First-principles data

Calculations on (NS2)(AsF6) (space group No. 12) with r²SCAN+rVV10 yield a N–S nearest-neighbor distance of 1.49 angstrom and an As–F nearest-neighbor distance of 1.74 angstrom.
With r²SCAN+rVV10, we obtain for Ba2AcPaAs4 (space group No. 10) a Pa–As nearest-neighbor distance of 2.86 angstrom, an Ac–As nearest-neighbor distance of 3.14 angstrom and a Ba–As nearest-neighbor distance of 3.25 angstrom.
With r²SCAN+rVV10, we obtain for KAg2SnBr8 (space group No. 2) an Ag–Br nearest-neighbor distance of 2.55 angstrom, a Sn–Br nearest-neighbor distance of 2.59 angstrom and a K–Br nearest-neighbor distance of 3.23 angstrom.
With r²SCAN, we obtain for Ba3Pt3Ga8 (space group No. 71) a Pt–Ga nearest-neighbor distance of 2.49 angstrom and a Ba–Pt nearest-neighbor distance of 3.15 angstrom.